Computed values

| Compound | Space group | System | Theory | Remark | Result |
|---|---|---|---|---|---|
| Gd3Si5 in contact with Si(100), with Ga segregation | - | - | r²SCAN | - | interfacial energy σ 1.04 J m⁻² |
| MnIrO4 | I41md | - | Boltzmann equation in r2SCAN | without scattering by spins | r2SCAN anisotropy ratio (max/min) of the lattice thermal conductivity κ_L at 300 K 1.22; r2SCAN phonon thermal conductivity κ_ph in the direction of poorest heat conduction at 300 K 43.79 W/(m·K); orientation-averaged phonon thermal conductivity at 300 K from r²SCAN Boltzmann transport calculations 47.00 W/(m·K) |
| TcSn5HfCd5Ag12Te12Se12 | C2 | - | r2SCAN+rVV10 | - | formation energy from the elements -0.3 eV per atom |
| Al2PdY(010) | Cmcm | terminated by Y over 2 Al | r²SCAN | - | workfunction 2.9 eV |
| Gd2CCl | P63/mmc | - | r2SCAN, at 300 K with vibrations | - | vibrationally corrected r²SCAN volume at 300 K 20.56 Å³/atom |
| KCl(100)/AlAs(110) heterojunction | - | - | r2SCAN+rVV10 with HSE06 band edges | - | valence-band edge of the film above that of the substrate -3.18 eV; conduction-band edge of the film above that of the substrate 1.43 eV |
| InZr5Sb2 | I4/mcm | - | r²SCAN | - | width of the hyperbolic region 0.00 eV; interband ε_2 averaged over 800–2500 nm 35 |
| CuLa4 | I4/m | - | r²SCAN | - | shear modulus 16.9 GPa; E 42.7 GPa; Poisson's coefficient ν 0.26; mass density 6.29 g/cm^3; incompressibility K 29.5 GPa; universal anisotropy factor A_U 0.27 |